TaNi5 in Cmmm, #65; AM05; density of states within about 0.2 eV of the Fermi energy 0.797 states/eV per atom